DFT results

## Tl2TeCl4Br2 in I4/mmm
DFT-PBEsol results
conventional cell volume (18 atoms): 523.6 Å³
volume per atom: 29.09 Å³

## Ga4As2O9 in Pbam
DFT (r2SCAN) results
conventional cell volume: 369.3 Å³
number of atoms in the cell: 30

## Sn3Ge2SiN8 in Pm
DFT-PBE results
conventional cell volume: 198.8 Å³
number of formula units Z: 1
volume per atom: 14.20 Å³

## ScB7N8 in Imm2
PBE+D3(BJ) results
conventional cell volume (32 atoms): 304.1 Å³

## MgTe3 in P-42_1m
PET-OMat-S (machine-learned potential) results
conventional cell volume: 283.9 Å³
number of formula units Z: 2

## HfSnS4 in P2/m
DFT (LDA) results
conventional cell volume (Z = 1): 127.8 Å³

## HfPtAl in P-62m
DFT (r2SCAN) results
conventional cell volume (Z = 3): 156.5 Å³

## InAl3P3Sb in Cm
DFT (r2SCAN) results
conventional cell volume: 381.7 Å³
number of formula units Z: 2

## B20 rhenium monosilicide
DFT-PBEsol results
conventional cell volume (Z = 4): 107.7 Å³

## V5P4Br4 in Cm
DFT-PBE results
conventional cell volume: 490.2 Å³
number of formula units Z: 2

## Ta3WSi2 in C2
PET-MAD-S 1.6 (machine-learned potential) results
conventional cell volume: 372.5 Å³
number of formula units Z: 4

## Cd15Ga16SnO16N16 in P1
hybrid DFT (HSE06) results
conventional cell volume (Z = 1): 865.3 Å³
volume per atom: 13.52 Å³

## TaPt2Ni in I4/mmm
r2SCAN-L results
conventional cell volume (8 atoms): 118.0 Å³

## BeMnO2 in I-42d
DFT (r2SCAN) results
conventional cell volume (Z = 4): 149.0 Å³
volume per atom: 9.310 Å³

## TlCu3In6SiTe13 in P1
DFT (r2SCAN) results
conventional cell volume (24 atoms): 811.4 Å³

## GdAuSb in P6_3/mmc
r2SCAN+rVV10 results
conventional cell volume (12 atoms): 294.5 Å³

## cytosine monohydrate (C4H7N3O2) in P2_1/c
r2SCAN+rVV10 results
conventional cell volume (Z = 4): 551.7 Å³

## Zn2SnSiO6 in R-3
rigid-ion Morse (force field) results
conventional cell volume (hexagonal axes, 60 atoms): 618.7 Å³

## α-germanium monotelluride
DFT (LDA) results
conventional cell volume (hexagonal axes, 6 atoms): 156.4 Å³

## ErFe4Si2 in Pnnm
DFT-PBE results
conventional cell volume (Z = 4): 374.9 Å³
volume per atom: 13.39 Å³

## Ga4SbAs3 in P-43m
PET-OMAD-S (machine-learned potential) results
conventional cell volume: 192.9 Å³
number of formula units Z: 1

## orthorhombic lanthanum tantalate
DFT (LDA) results
conventional cell volume (Z = 4): 316.2 Å³

## LuB2C2 in I4/mcm
PET-MAD-S 1.6 (machine-learned potential) results
conventional cell volume (Z = 4): 196.8 Å³

## niobia (Nb2O5) in I4/mmm
DFT-PBEsol results
conventional cell volume: 262.9 Å³
number of formula units Z: 2